Simulation summary

r2SCAN gives triclinic InTaF6 (P1) a powder SHG coefficient of 0.15 pm/V, a largest second-harmonic generation d coefficient for all-parallel polarisations of 0.26 pm/V and a Miller's delta of 0.031 pm/V.
r²SCAN+rVV10 gives Pm-3m ZrRu(100) on P42/mnm GeO2(100) a shortest distance across the interface of 1.93 Å and an interface dipole Δ of -1.59 eV.
r²SCAN+rVV10 gives C14H15Cl2N3Zn (P-1) an effective electron mass at 21° to the a* axis of 3.1 m_e and an electron effective mass m_e* (21° off the b-axis) of 14 m_e.
r²SCAN+rVV10 gives the Pb-ended PbTiO3(100) (tetragonal perovskite type)–Fe(110) interface (remark: this method failed a lab check: a work of adhesion's change between two substrates) an ideal work of separation of 1.19 J/m2, a work of adhesion (capped at twice the metal surface energy) of 1.19 J/m2 and a Young–Dupré contact angle of 125 deg.
r2SCAN gives the tetragonal BaIrSn3(100) surface (I4mm) (terminated by BaIrSn3 over BaIrSn3) an outward displacement of the outermost Ba atoms relative to the slab centre of -0.01 Å, an outward displacement of the outermost Ir atoms relative to the slab centre of -0.26 Å and an outward displacement of the outermost Sn atoms relative to the slab centre of 0.09 Å.
r2SCAN gives monoclinic La4NiCu3 (Pm) a modulus of rigidity of 10.0 GPa, a Young's modulus E of 28.2 GPa, a Poisson ratio of 0.41, a density of 6.92 g/cc, a bulk modulus under hydrostatic loading of 51.8 GPa and an elastic anisotropy index Aᵁ of 1.3.
r2SCAN gives InGeTe2 (R-3m) (-0.5% uniaxial strain along [1-100]) a frequency of the lowest Γ-point optical mode (negative values denote imaginary frequencies) of 38.38 cm⁻¹.
HSE06 predicts that monoclinic Ba3Si2As4 (C2/c) has a calculated E_gap of 0.7 eV.
HSE06 gives monoclinic C12H13NO3 (P21) a calculated direct band gap of 4.81 eV and a calculated band gap with SOC of 4.80 eV.
r²SCAN+U predicts that NiMnTi2O6 (R3) has a modulus of rigidity of 81.0 GPa, a Young's modulus E of 212 GPa, a Poisson ratio of 0.31, a density of 4.83 g/cc, a bulk modulus under hydrostatic loading of 185 GPa and an elastic anisotropy index Aᵁ of 0.19.
r2SCAN gives Sr2MnOS3 (P1) a maximum on-site magnetic moment of 4.17 μ_B and an energy gain of the FM state over the most stable alternative spin configuration of -144 meV per magnetic atom.
r2SCAN gives trigonal Hf6C2N3 (P-31m) a reflectance (λ = 450 nm) of 38 %, a reflectance (λ = 550 nm) of 43 %, a reflectance (λ = 633 nm) of 46 % and a reflectance (λ = 650 nm) of 47 %.
r²SCAN + spin-orbit coupling gives orthorhombic RaSbO2I (Cmcm) a spin splitting ΔE_VB of 0.00 meV, a linear-in-k valence-band spin-splitting parameter of 0.00 eV Å, a conduction-band spin splitting of 0.00 meV and a coefficient α of the linear-in-k spin splitting in the conduction band of 0.00 eV Å.
PBEsol gives trigonal MgZn5Se2Te4 (P3m1) ((0001) in-plane biaxial strain of +1.2%) a hole conductivity effective mass (directional harmonic mean) of 0.280 m_e, a strain energy per atom of 2.185 meV atom⁻¹ and an average of the two in-plane principal stresses (tension taken as positive) of 1.146 GPa.
HSE06 gives LiWO3 (R3c) a calculated E_gap of 0.0 eV.
PBE0 predicts that tetragonal CsRb2CoO4 (I-4m2) has a maximum local spin moment of 2.113 μ_B.